Calculations on LaAu4Sn12 (space group Im-3) with derived from Eliashberg theory (on r2SCAN's linear response, with PBEsol's spin-orbit correction) yield a pair-breaking current density in the absence of defects of 0.46 MA/cm².